Calculated properties

r2SCAN with HSE06 band edges run on wurtzite AlN (No. 186), Fe interstitial finished: ZPL (h⁺ capture at q = 0) = 3.81 eV, relaxation energy for hole capture in charge state 0 = 1.27 eV, mean phonon energy E_ph for capture of a hole by the 0 charge state = 61 meV, lower-bound Huang-Rhys factor for capture of a hole by the defect with charge 0 = 20.6, E_em (radiative h⁺ capture, initial charge 0) = 2.54 eV
r2SCAN with HSE06 band edges run on Ag1 Cd1 Cu1 S4 Si1 (No. 82), substitutional N impurity at the S site (remark: further charges may be stable) finished: ZPL energy for electron capture by the 0 charge state = 1.35 eV, structural relaxation energy after a defect of charge 0 captures an electron = 0.23 eV, avg. phonon energy (e⁻ capture at q = 0) = 51 meV, classical barrier for nonradiative electron capture in the 0 charge state = 1.33 eV, vertical emission energy for radiative electron capture by the 0 state = 1.12 eV, free-to-bound emission linewidth at 300 K (electron capture in charge state 0) = 0.30 eV
r2SCAN with HSE06 band edges run on O6 W1 Y2 (No. 19), O interstitial finished: ZPL energy for electron capture by the -1 charge state = 2.52 eV, structural relaxation energy after a defect of charge -1 captures an electron = 1.75 eV, avg. phonon energy (e⁻ capture at q = -1) = 63 meV, lower bound on the electron–phonon coupling strength (Huang–Rhys S) for electron capture at defect charge -1 = 27.6, classical barrier for nonradiative electron capture in the -1 charge state = 0.08 eV
r2SCAN with HSE06 band edges run on Al1 B1 Cu2 Se4 (No. 82), substitutional Mg impurity at the Cu site, Wyckoff position 2c at (0, 0.5, 0.25) finished: ZPL (h⁺ capture at q = -1) = 2.00 eV, relaxation energy for hole capture in charge state -1 = 0.37 eV, mean phonon energy E_ph for capture of a hole by the -1 charge state = 35 meV, lower-bound Huang-Rhys factor for capture of a hole by the defect with charge -1 = 10.5, classical barrier ΔE_b for non-radiative hole capture in the -1 charge state = 1.83 eV, E_em (radiative h⁺ capture, initial charge -1) = 1.64 eV
r2SCAN with HSE06 band edges run on α-quartz SiO2, Ag interstitial (remark: further charges may be stable) finished: ZPL (h⁺ capture at q = -1) = 5.95 eV, mean phonon energy E_ph for capture of a hole by the -1 charge state = 74 meV
r2SCAN with HSE06 band edges run on monoclinic Ga2S3 (Cc), Ga vacancy, site 4a at 0.16 0.4 0.49 (remark: further charges may be stable) finished: ZPL (h⁺ capture at q = -2) = 1.67 eV, classical barrier ΔE_b for non-radiative hole capture in the -2 charge state = 0.03 eV
r2SCAN with HSE06 band edges run on Al1 In1 O3 (No. 194), O interstitial (remark: further charges may be stable) finished: ZPL (h⁺ capture at q = -1) = 2.61 eV, classical barrier ΔE_b for non-radiative hole capture in the -1 charge state = 0.03 eV
r2SCAN with HSE06 band edges run on Be1 Ge1 N2 (No. 122), antisite Be on the Ge sublattice finished: ZPL energy for electron capture by the -1 charge state = 2.81 eV, structural relaxation energy after a defect of charge -1 captures an electron = 1.01 eV, avg. phonon energy (e⁻ capture at q = -1) = 71 meV, lower bound on the electron–phonon coupling strength (Huang–Rhys S) for electron capture at defect charge -1 = 14.1, classical barrier for nonradiative electron capture in the -1 charge state = 0.81 eV, vertical emission energy for radiative electron capture by the -1 state = 1.80 eV